monoclinic WBa4N4Cl2 (100) (No. 11), terminated by half a plane of Ba over N, from the bulk band edges
functional: r2SCAN+rVV10
surface electron affinity: 0.28 eV

monoclinic WMgCa2O6 (010) (No. 14), terminated by O over O, from the bulk band edges
functional: hybrid DFT (HSE06)
surface electron affinity: 3.19 eV

DyCo(CN)6 (P63/mmc), (0001) surface, ending in half a plane of Co over 3 C, from the bulk band edges
functional: DFT (r2SCAN)
remark: 4f levels left out
surface electron affinity: 2.75 eV

monoclinic NaPSe3 (010) (No. 12), 7.7 Å thick
functional: HSEsol
surface electron affinity: 3.08 eV

C4H4BrCsN2O3 (P21/c), (001) surface, ending in H over O, from the bulk band edges
functional: hybrid DFT (HSE06)
surface electron affinity: 1.93 eV

trigonal Mo3Se4S2 (0001) (No. 156), terminated by Se over Mo, Se and S, from the bulk band edges
functional: r2SCAN+rVV10
surface electron affinity: 4.83 eV

monoclinic InCuTeS (010) (No. 9), terminated by Cu over S, from the bulk band edges
functional: r2SCAN+rVV10
surface electron affinity: 4.65 eV

PtTeCl2, neutral platinum vacancy defect (Vac_{Pt}) in a sheet, 32-atom host supercell
functional: r2SCAN+D3(BJ)-ATM
remark: doubtful
electron affinity: 5.59 eV